First-principles data

1. B1 Pd1 Pr1 Pt1 (P3212): DFT-PBE (remark: 4f levels left out) theoretical energy band gap 0.00 eV
2. orthorhombic cesium lead tribromide: DFT-r2SCAN theoretical energy band gap 3.28 eV
3. LiAlO2 (I41/amd): DFT-HSE06 theoretical energy band gap 8.11 eV
4. potassium thioantimonate (I-43m): r²SCAN+rVV10 theoretical energy band gap 2.63 eV